First-principles data

| Compound | Symmetry | Method | Result |
|---|---|---|---|
| InNaS$_2$ | R3m, no. 160 | PET-MAD-S 1.6 (machine-learned potential) | cell volume (hexagonal axes) 256.8 Å³; number of formula units Z 3 |
| Rh$_2$La | P6/mmm, no. 191 | r²SCAN | unit cell volume 66.09 Å³; number of atoms in the cell 3; volume per atom 22.03 Å³ |
| Ca$_2$GeP$_2$ | Cmc2$_1$, no. 36 | PBEsol | conventional cell volume 435.9 Å³; number of formula units Z 4 |
| Re$_3$N | P$\bar{6}$m2, no. 187 | r2SCAN+rVV10 | unit-cell volume 48.52 Å³; number of atoms in the cell 4 |